Simulation summary

r2SCAN run on InGaAl₂O₆ (#15) finished: √⟨u_a²⟩ of In at 298 K = 0.102 angstrom, b-axis RMS displacement of In at 298 K = 0.066 angstrom, √⟨u_c²⟩ of In at 298 K = 0.057 angstrom, √⟨u_a²⟩ of Ga at 298 K = 0.081 angstrom, b-axis RMS displacement of Ga at 298 K = 0.068 angstrom, √⟨u_c²⟩ of Ga at 298 K = 0.060 angstrom
r2SCAN run on K₂Cu₃P₄O₁₂F₄ (#14) finished: √⟨u_a²⟩ of F at 298 K = 0.126 angstrom, b-axis RMS displacement of F at 298 K = 0.145 angstrom, √⟨u_c²⟩ of F at 298 K = 0.114 angstrom
r2SCAN run on Hf2Pd2GaSb (I-42d) finished: √⟨u_c²⟩ of Hf at 298 K = 0.067 angstrom, u_rms,⊥c(Hf, 298 K) = 0.068 angstrom, √⟨u_c²⟩ of Pd at 298 K = 0.070 angstrom, u_rms,⊥c(Pd, 298 K) = 0.070 angstrom, √⟨u_c²⟩ of Ga at 298 K = 0.074 angstrom, u_rms,⊥c(Ga, 298 K) = 0.078 angstrom
r2SCAN run on BiScO₃ (bismuth scandate) (#148) finished: √⟨u_c²⟩ of Bi at 298 K = 0.085 angstrom, u_rms,⊥c(Bi, 298 K) = 0.099 angstrom, √⟨u_c²⟩ of Sc at 298 K = 0.082 angstrom, u_rms,⊥c(Sc, 298 K) = 0.071 angstrom, √⟨u_c²⟩ of O at 298 K = 0.099 angstrom, u_rms,⊥c(O, 298 K) = 0.093 angstrom
r2SCAN run on GdTa₇O₁₉ (#188) finished: √⟨u_c²⟩ of Gd at 298 K = 0.084 angstrom, u_rms,⊥c(Gd, 298 K) = 0.072 angstrom, √⟨u_c²⟩ of Ta at 298 K = 0.056 angstrom, u_rms,⊥c(Ta, 298 K) = 0.067 angstrom, √⟨u_c²⟩ of O at 298 K = 0.082 angstrom, u_rms,⊥c(O, 298 K) = 0.084 angstrom
r2SCAN run on CuCd₂(PO₄)₂ (#2) finished: √⟨u_a²⟩ of P at 298 K = 0.078 angstrom, b-axis RMS displacement of P at 298 K = 0.079 angstrom, √⟨u_c²⟩ of P at 298 K = 0.081 angstrom, √⟨u_a²⟩ of O at 298 K = 0.103 angstrom, b-axis RMS displacement of O at 298 K = 0.100 angstrom, √⟨u_c²⟩ of O at 298 K = 0.108 angstrom
r2SCAN run on Rb₃CuO₂ (#14) finished: √⟨u_a²⟩ of Rb at 298 K = 0.150 angstrom, b-axis RMS displacement of Rb at 298 K = 0.159 angstrom, √⟨u_c²⟩ of Rb at 298 K = 0.148 angstrom, √⟨u_a²⟩ of Cu at 298 K = 0.130 angstrom, b-axis RMS displacement of Cu at 298 K = 0.129 angstrom, √⟨u_c²⟩ of Cu at 298 K = 0.126 angstrom
r2SCAN run on CaVTeO₆ (#163) finished: √⟨u_c²⟩ of O at 298 K = 0.091 angstrom, u_rms,⊥c(O, 298 K) = 0.092 angstrom